## Hg0.486Zn0.514Te (space group F-43m), random alloy
r2SCAN+rVV10 results
formation enthalpy: -0.34 eV per atom

## AlB2-type uranium diboride
r²SCAN results
formation enthalpy: -0.60 eV per atom
experimental value: formation enthalpy = -161.6 kJ/mol (298 K)

## NbPd6Te (space group P4/mmm)
r²SCAN results
formation enthalpy: -0.33 eV per atom

## trigonal lutetium(III) hydride
r²SCAN results
formation enthalpy: -0.69 eV per atom

## Zr2Ti3Al (space group R-3m)
r²SCAN results
formation enthalpy: -0.09 eV per atom

## Sr2Au (space group Pnnm)
DFT-LDA results
formation enthalpy: -0.55 eV per atom

## silver(I) hexafluorophosphate (AgPF6) (space group R-3m)
r2SCAN+rVV10 results
formation enthalpy: -2.48 eV per atom

## Na2Ag2HfTe4 (space group C2/m)
r2SCAN+rVV10 results
formation enthalpy: -0.72 eV per atom

## lutetium orthoaluminate (LuAlO3) (space group R32)
GGA-PBEsol results
formation enthalpy: -3.19 eV per atom

## Mg3Rh2Cu (space group P4/mmm)
vdW-DF2 results
formation enthalpy: -0.52 eV per atom

## LaNiBN (space group P4/nmm)
r²SCAN results
formation enthalpy: -1.04 eV per atom

## K4HI2Cl (space group P2/m)
r2SCAN+rVV10 results
formation enthalpy: -1.45 eV per atom

## PtZrSe3Te (space group Pm)
r2SCAN+rVV10 results
formation enthalpy: -0.87 eV per atom

## FrK2VO4 (space group I-42m)
r2SCAN+U results
formation enthalpy: -2.27 eV per atom

## CeCm2O6 (space group P-3m1)
r²SCAN results
formation enthalpy: -3.25 eV per atom

## YMg3Cu3 (space group P63/m)
r²SCAN results
formation enthalpy: -0.11 eV per atom

## Ti2N2Te (space group P-3m1)
r2SCAN+D3(BJ) results
formation enthalpy: -1.38 eV per atom

## NiZrS2 (space group Pnma)
r²SCAN results
formation enthalpy: -1.37 eV per atom

## PbGeS3 (space group P21/c)
r2SCAN+rVV10 results
formation enthalpy: -0.55 eV per atom

## Hf6AlGa2N3 (space group C2/m)
GAM results
remark: doubtful: it includes the strain energy of another functional's geometry
formation enthalpy: -0.70 eV per atom

## IrAl6Si2 (space group P-62m)
HSE results
remark: doubtful: it includes the strain energy of another functional's geometry
formation enthalpy: -0.33 eV per atom

## KAg2PS4 (space group I-42m)
B3LYP results
formation enthalpy: -0.61 eV per atom

## HfZrS (space group P3m1)
r²SCAN results
formation enthalpy: -1.19 eV per atom

## CrTi2HfN4 (space group Cm)
MS-B86bl results
remark: doubtful: it includes the strain energy of another functional's geometry
formation enthalpy: -1.30 eV per atom

## H2SiCO (space group P-62m)
r2SCAN+rVV10 results
formation enthalpy: -1.06 eV per atom

## ordered In0.4Ga0.4Al0.2As (space group Imm2)
MACE-MPA-0+D3(BJ) (machine-learned potential) results
formation enthalpy: -0.27 eV per atom

## CaSn3Se4 (space group Cmmm)
r2SCAN+rVV10 results
formation enthalpy: -0.88 eV per atom

## BaHfSnTe5 (space group P1)
r²SCAN results
formation enthalpy: -0.92 eV per atom

## NiIrSe4 (space group C2/m)
r2SCAN+rVV10 results
formation enthalpy: -0.34 eV per atom

## BPSe4 (space group I222)
r2SCAN+rVV10 results
formation enthalpy: -0.10 eV per atom

## C11H6N2O (space group P21/c)
r2SCAN+rVV10 results
formation enthalpy: 0.17 eV per atom

## MgSrCaFeO6 (space group F-43m)
OFR2 results
formation enthalpy: -1.86 eV per atom